Computed values

VFeSi in Amm2; r²SCAN; elastic constant (C11): 223 GPa; elastic constant (C12): 153 GPa; elastic constant (C13): 144 GPa; elastic constant (C22): 310 GPa; elastic constant (C23): 98.0 GPa; elastic constant (C33): 315 GPa